First-principles data

SevenNet-l3i5 (machine-learned potential) gives ZrGe2SiO8 (C2) a volume of the conventional unit cell (Z = 2) of 447.2 Å³.
SG4 predicts that BaCuAlSi2 (I-4m2) has a volume of the conventional unit cell (Z = 2) of 191.1 Å³.
r2SCAN+rVV10 gives La2Ni5B4 (C2/m) a volume of the conventional unit cell (Z = 2) of 275.2 Å³.
rev-vdW-DF2 predicts that rhombohedral CsGeCl3 has a volume of the conventional unit cell (hexagonal axes) of 465.8 Å³ and a number of formula units Z of 3.
PET-OMat-S (machine-learned potential) gives WPtCu (P4/nmm) a volume of the conventional unit cell (6 atoms) of 86.99 Å³.
r2SCAN+SOC predicts that Pb3C2Ge (Cm) has a volume of the conventional unit cell (12 atoms) of 269.2 Å³.
PET-OMat-S (machine-learned potential) predicts that CoCu3AgCd3 (P4mm) (remark: not the ground state) has a volume of the conventional unit cell of 125.7 Å³ and a number of formula units Z of 1.
r2SCAN meta-GGA gives In4NP3 (P3m1) a volume of the conventional unit cell of 184.6 Å³ and a number of atoms in the cell of 8.